SnAlPt₅ (P4/mmm) | r2SCAN meta-GGA | energy above the ground-state hull: 44 meV atom⁻¹ | cohesive energy E_c: 5.61 eV atom⁻¹ | DOS at E_F: 0.43 per eV per atom | unrenormalised electronic heat capacity coefficient: 7.14 mJ/(mol K²) | mass per unit volume: 15.92 g/cm³ | formation energy E_f calculated with spin–orbit coupling (SOC): -0.540 eV atom⁻¹
L10 PdNi (P4/mmm) | r2SCAN meta-GGA | energy above the ground-state hull: 50 meV atom⁻¹ | cohesive energy E_c: 4.34 eV atom⁻¹ | DOS at E_F: 1.29 per eV per atom | unrenormalised electronic heat capacity coefficient: 6.10 mJ/(mol K²) | mass per unit volume: 10.63 g/cm³
LaCu6Ga4 (P-6m2) | r2SCAN meta-GGA | energy above the ground-state hull: 73 meV atom⁻¹ | cohesive energy E_c: 3.77 eV atom⁻¹ | DOS at E_F: 0.35 per eV per atom | unrenormalised electronic heat capacity coefficient: 9.0 mJ/(mol K²) | mass per unit volume: 7.91 g/cm³
ZnAu₂CuSc₄ (R3̄m) | r2SCAN meta-GGA | energy above the ground-state hull: 10 meV atom⁻¹ | cohesive energy E_c: 4.14 eV atom⁻¹ | DOS at E_F: 0.60 per eV per atom | unrenormalised electronic heat capacity coefficient: 11.36 mJ/(mol K²) | mass per unit volume: 7.85 g/cm³ | formation energy E_f calculated with spin–orbit coupling (SOC): -0.629 eV atom⁻¹